HSE06 gives RbKTl2Ag4Te4 (C2/m) a theoretical smallest valence-to-conduction band gap at the same k-point of 1.213 eV.
DD-PBE0 predicts that F (I4/m) (at 1 GPa) has a theoretical smallest valence-to-conduction band gap at the same k-point of 12.47 eV.
PBE0 predicts that PdSe2 (P21/c) ((001) plane strained biaxially by -2%) has a theoretical smallest valence-to-conduction band gap at the same k-point of 1.733 eV.
SCC-DFTB+LJ (tight binding) predicts that C28H30O2S2 (P-1) has a theoretical smallest valence-to-conduction band gap at the same k-point of 1.568 eV.
WC predicts that Mg3Zn3S4Te2 (P3m1) (remark: doubtful: the gap is so narrow that the bands may be crossed or inverted) has a theoretical smallest valence-to-conduction band gap at the same k-point of 0.056 eV.
r²SCAN predicts that CuAl3P2S2 (P-4m2) has a theoretical smallest valence-to-conduction band gap at the same k-point of 1.520 eV.
HSE12s predicts that In2HfBr2I4 (C2/m) (+1.5% biaxial strain in the (100) plane) has a theoretical smallest valence-to-conduction band gap at the same k-point of 2.917 eV.
HSE06 predicts that Ga2ScB2N5 (R3m) (fixed Ga2AlB2N5 cell) has a theoretical smallest valence-to-conduction band gap at the same k-point of 3.993 eV and an optical transition energy (median) of 9.709 eV.
optB86b-vdW gives Lu4Cu4O4SSe3 (P4mm) (fixed La4Cu4O4SSe3 cell) a theoretical smallest valence-to-conduction band gap at the same k-point of 0.559 eV.
HSE06+D3(BJ) gives TiZr2S5Se (Cm) ((001) plane strained biaxially by -1.5%) a theoretical smallest valence-to-conduction band gap at the same k-point of 1.290 eV and an optical transition energy (median) of 4.061 eV.
PBEsol+D3 gives Rb2K2MgP2 (R-3m) (fixed Rb2K2CdP2 cell) a theoretical smallest valence-to-conduction band gap at the same k-point of 0.756 eV.
PBEsol gives the (010) surface of RbO2F2 (C2/m) (8.8 Å film) a theoretical smallest valence-to-conduction band gap at the same k-point of 0.778 eV.
GW (G0W0 from PBE) predicts that cinnabar-type HgSe (P3221) has a theoretical smallest valence-to-conduction band gap at the same k-point of 1.447 eV. Experiment gives HgSe (F-43m) a band gap of 0.0 eV (zero-gap material).
HSE06+D3(BJ) predicts that HfZr4S3Se7 (P3m1) has a theoretical smallest valence-to-conduction band gap at the same k-point of 1.646 eV.
HSEsol gives NaYSeTe (I212121) a theoretical smallest valence-to-conduction band gap at the same k-point of 3.131 eV.
RS-DDH predicts that Nb3TeI7 (P3m1) has a theoretical smallest valence-to-conduction band gap at the same k-point of 1.058 eV.